| Formula | Symmetry | Functional | Result |
|---|---|---|---|
| monoclinic Bi2Sb3 | Cm | r²SCAN+rVV10 | resistivity times mean free path along worst axis 488 ×10⁻¹⁶ Ω m² |
| AgAu6Ga | P4/mmm | r2SCAN | resistivity times mean free path along worst axis 10.1 ×10⁻¹⁶ Ω m² |
| monoclinic Ca5Au4 | P21/c | r2SCAN | resistivity times mean free path along worst axis 30.7 ×10⁻¹⁶ Ω m² |
| Ce2Co15Ga2 | R-3m | r2SCAN | resistivity times mean free path along worst axis 20.8 ×10⁻¹⁶ Ω m²; spin polarisation of current 65 % |
| rhombohedral LaPd4In2Sn | R-3m | r2SCAN | resistivity times mean free path along worst axis 19.3 ×10⁻¹⁶ Ω m² |
| hexagonal Gd5Sn3 | P63/mcm | r2SCAN | resistivity times mean free path along worst axis 155 ×10⁻¹⁶ Ω m²; spin polarisation of current 67 % |
| Yb7Al5Ge8 | C2/m | r2SCAN | resistivity times mean free path along worst axis 96.1 ×10⁻¹⁶ Ω m² |
| V2Rh9Al | P4/mmm | r2SCAN | resistivity times mean free path along worst axis 15.7 ×10⁻¹⁶ Ω m² |
| monoclinic BaPdGa | C2/m | r2SCAN | resistivity times mean free path along worst axis 41.1 ×10⁻¹⁶ Ω m² |
| Mg2RhSi2 | P4/mbm | r2SCAN | resistivity times mean free path along worst axis 31.8 ×10⁻¹⁶ Ω m² |
| monoclinic Hf2FeGe | P21/m | r2SCAN | resistivity times mean free path along worst axis 45.9 ×10⁻¹⁶ Ω m² |
| NbPdP | Pnma | r2SCAN | resistivity times mean free path along worst axis 34.6 ×10⁻¹⁶ Ω m² |
| rhombohedral La2Pd6GeB | R-3m | r2SCAN | resistivity times mean free path along worst axis 29.2 ×10⁻¹⁶ Ω m² |
| orthorhombic SrNiCuAl5 | Imm2 | r2SCAN | resistivity times mean free path along worst axis 19.4 ×10⁻¹⁶ Ω m² |
| monoclinic La6Ni2Ir | P21/c | r2SCAN | resistivity times mean free path along worst axis 39.3 ×10⁻¹⁶ Ω m² |
| rhombohedral Mg4PtZn2 | R-3m | r2SCAN | resistivity times mean free path along worst axis 19.2 ×10⁻¹⁶ Ω m² |
| tetragonal Ta4W3Cr | P4/mmm | r2SCAN | resistivity times mean free path along worst axis 11.1 ×10⁻¹⁶ Ω m²; spin polarisation of current -1 % |
| tetragonal Ba2La2Sb2O | I4/mmm | r²SCAN+rVV10 | resistivity times mean free path along worst axis 109 ×10⁻¹⁶ Ω m²; spin polarisation of current 8 % |
| monoclinic YMg5Au6 | P2/m | r2SCAN | resistivity times mean free path along worst axis 15.0 ×10⁻¹⁶ Ω m² |
| orthorhombic Ba2AuS | Pmmn | r²SCAN+rVV10 | resistivity times mean free path along worst axis 80.3 ×10⁻¹⁶ Ω m² |
| HfVCo | Imma | r2SCAN | resistivity times mean free path along worst axis 16.4 ×10⁻¹⁶ Ω m² |
| monoclinic Ag4S2F3 | C2/c | r2SCAN | resistivity times mean free path along worst axis 474 ×10⁻¹⁶ Ω m² |
| tetragonal SrMnPdAs2 | I-4m2 | r2SCAN | resistivity times mean free path along worst axis 71.3 ×10⁻¹⁶ Ω m² |
| tetragonal MgPd5S | P4/mmm | r2SCAN | resistivity times mean free path along worst axis 22.8 ×10⁻¹⁶ Ω m² |
| monoclinic LaRhGa11 | C2/m | r2SCAN | resistivity times mean free path along worst axis 21.3 ×10⁻¹⁶ Ω m² |
| monoclinic Fe3GeC | C2/c | r2SCAN | resistivity times mean free path along worst axis 80.3 ×10⁻¹⁶ Ω m² |
| Y3Ni8Zn | R3m | r2SCAN | resistivity times mean free path along worst axis 18.1 ×10⁻¹⁶ Ω m² |
| orthorhombic MgIr2Zn3 | Cmmm | r2SCAN | resistivity times mean free path along worst axis 19.0 ×10⁻¹⁶ Ω m² |
| tetragonal Hf2Pd9Sn | P4/mmm | r2SCAN | resistivity times mean free path along worst axis 104 ×10⁻¹⁶ Ω m² |
| Sr2ScPt3As4 | P-4m2 | r2SCAN | resistivity times mean free path along worst axis 147 ×10⁻¹⁶ Ω m² |
| tetragonal Sr5In2Ge | I4/mcm | r2SCAN | resistivity times mean free path along worst axis 110 ×10⁻¹⁶ Ω m²; spin polarisation of current 5 % |
| orthorhombic SrMgNi2In4 | Amm2 | r2SCAN | resistivity times mean free path along worst axis 21.9 ×10⁻¹⁶ Ω m² |